According to r2SCAN+rVV10, Zn2GeSe4 (I-4, tetragonal) has a formation energy of -0.60 eV/atom.
According to PET-MAD-S 1.6 (machine-learned potential), Ca2NF (I41/amd) has a formation energy of -2.29 eV/atom.
According to PET-MAD-S 1.6 (machine-learned potential), Sr4GaBi (C2/c, monoclinic) has a formation energy of -0.61 eV/atom.
At the PET-MAD-S 1.6 (machine-learned potential) level, ordered Hf2.5Ti1.5Ru (P1, triclinic) shows a formation energy of -0.31 eV/atom.
At the r²SCAN level, Y2Sc3Ni2 (C2/m, monoclinic) shows a formation energy of -0.20 eV/atom.
According to r²SCAN, Ca3Ni2Cu2P4 (P-3m1, trigonal) has a formation energy of -0.92 eV/atom.
At the r²SCAN level, YAu6Ga2 (C2/m, monoclinic) shows a formation energy of -0.36 eV/atom.
At the r²SCAN level, ordered TiMn4Al0.25Ga0.75 (P-43m, cubic) (remark: doubtful: the cells may be in different spin or electronic states, so their differences needn't come from the stated change) shows a formation energy of 0.06 eV/atom.